{"formula": "Laves phase Bi2Rb", "xc": "optB88-vdW", "volume of the unit cell (24 atoms) [Å³]": 928.3}
{"formula": "TiZrHfS6", "sg": "R3, rhombohedral", "xc": "PBE+D3(BJ)", "volume of the unit cell (hexagonal axes, Z = 3) [Å³]": 552.6}
{"formula": "Th3Si2", "sg": "P4/mbm, tetragonal", "xc": "SevenNet-l3i5 (machine-learned potential)", "unit cell volume (10 atoms) [Å³]": 256.3, "volume per atom [Å³]": 25.63}
{"formula": "WScC2", "sg": "I41/amd, tetragonal", "xc": "DFT (PBE)", "unit cell volume (16 atoms) [Å³]": 176.3}
{"formula": "ordered Ba0.5Ca0.5TiO3", "sg": "Amm2, orthorhombic", "xc": "rigid-ion Morse (force field)", "remark": "doubtful", "cell volume (20 atoms) [Å³]": 242.3}
{"formula": "Zn2SrRb2S4", "sg": "C2/m, monoclinic", "xc": "PET-MAD-S 1.6 (machine-learned potential)", "unit cell volume [Å³]": 481.5, "number of atoms in the cell": 18}
{"formula": "VCeCsS4", "sg": "P21/m, monoclinic", "xc": "r²SCAN+rVV10", "unit cell volume (Z = 2) [Å³]": 394.8}
{"formula": "Ru2CoLa6Ba3", "sg": "P-31m, trigonal", "xc": "r2SCAN meta-GGA", "unit cell volume (12 atoms) [Å³]": 459.5}
{"formula": "L12 ScAl3", "sg": "Pm-3m", "xc": "BEEF-vdW", "unit cell volume (4 atoms) [Å³]": 68.68}
{"formula": "Zn3CTe", "sg": "P3m1, trigonal", "xc": "MACE-MPA-0 (machine-learned potential)", "unit cell volume (5 atoms) [Å³]": 87.51}
{"formula": "K2BiNbO6", "sg": "Fm-3m", "xc": "SevenNet-l3i5 (machine-learned potential)", "cell volume [Å³]": 570.4, "number of formula units Z": 4}
{"formula": "PbLi2O2", "sg": "C2/c, monoclinic", "xc": "r2SCAN meta-GGA", "volume of the conventional unit cell (Z = 4) [Å³]": 285.6}